Br5CPr3 (P-1) by r2SCAN+rVV10 → unit cell volume (Z = 2) 555.3 Å³
Ag3CuSe2 (silver copper selenide) (R32) by DFT (PBEsol) → unit cell volume (hexagonal axes, Z = 3) 365.0 Å³
intermetallic MoMn2 (P63/mmc) by DFT (r2SCAN) → unit cell volume (Z = 4) 162.4 Å³, volume per atom 13.53 Å³
intermetallic Ba4Cu3Au (P-6m2) by PET-OMAD-S (machine-learned potential) → unit cell volume 290.9 Å³, number of atoms in the cell 8
intermetallic Zr3Rh2In2 (I4/mmm) by DFT (PBEsol) → unit cell volume (14 atoms) 271.9 Å³
FeZrO4 (Pc) by r2SCAN+U → unit cell volume 129.5 Å³, number of atoms in the cell 12
Sr2CaIrS6 (strontium calcium iridium sulfide) (P21/c) by DFT (PBEsol) → unit cell volume 435.6 Å³, number of formula units Z 2, volume per atom 21.78 Å³
CaTi2O4 (calcium titanium oxide) (Pnma) by r2SCAN+U → unit cell volume 310.2 Å³, number of atoms in the cell 28
Mg2HfZr3N6 (magnesium hafnium zirconium nitride) (C2) by DFT (PBEsol) → unit cell volume (24 atoms) 272.4 Å³, volume per atom 11.35 Å³
intermetallic LuMnCo4 (Cmmm) by DFT (r2SCAN) → unit cell volume 168.8 Å³, number of atoms in the cell 12, volume per atom 14.07 Å³
Mn2O6Sb (Cm) by r2SCAN+U → unit cell volume 202.7 Å³, number of atoms in the cell 18
intermetallic ZrAg2In4 (P4/mmm) by hybrid DFT (HSE06) → unit cell volume (Z = 1) 155.0 Å³
B4 OZn by SevenNet-0 (machine-learned potential) → unit cell volume (Z = 2) 49.64 Å³
PtS (platinum sulfide) (P42/m) by PET-OMat-S (machine-learned potential) → unit cell volume 280.2 Å³, number of formula units Z 8
ZrCoSi (zirconium cobalt silicide) (P4/nmm) by r2SCAN+rVV10 → unit cell volume (Z = 2) 88.80 Å³
Au (Fm-3m) by PET-MAD-S 1.6 (machine-learned potential) → unit cell volume (4 atoms) 71.27 Å³
Ag3Mg2TaO6 (silver magnesium tantalum oxide) (P63/mcm) by DFT (r2SCAN) → unit cell volume (24 atoms) 308.4 Å³
TiPtSi (titanium platinum silicide) (F-43m) by MACE-MPA-0 (machine-learned potential) → unit cell volume (Z = 4) 205.7 Å³, volume per atom 17.14 Å³
CrFO3Te (P21/c) by PBE+U → unit cell volume (Z = 4) 326.2 Å³, volume per atom 13.59 Å³
Hf3WO8 (hafnium tungsten oxide) (P1) by CHGNet 0.3.0 (machine-learned potential) → unit cell volume (Z = 1) 142.4 Å³
Ag2GaAlO4 (silver gallium aluminum oxide) (I-4) by DFT (r2SCAN) → unit cell volume 209.3 Å³, number of formula units Z 2
CrCu5 (Cmmm) by DFT (PBEsol) (remark: not the ground state) → unit cell volume 141.6 Å³, number of atoms in the cell 12, volume per atom 11.80 Å³
PbSSeZn (Pmm2) by DFT (PBE) → unit cell volume 106.4 Å³, number of atoms in the cell 4, volume per atom 26.61 Å³
NaLiV4O8 (sodium lithium vanadium oxide) (F-43m) by PET-OMat-S (machine-learned potential) → unit cell volume 630.6 Å³, number of formula units Z 4